Task: estimate the r2SCAN+rVV10 result for AcK₂SbTe₄ (P2/m).
Answer: electron DOS mass m_de 0.37 m0, CB effective density of states at 300 K 5.7e+18 cm⁻³, energy separation between the two lowest conduction bands 0.92 eV, m_h* 0.97 m0, hole density-of-states effective mass 1.5 m0 and 300 K effective density of valence-band states N_V 4.7e+19 cm⁻³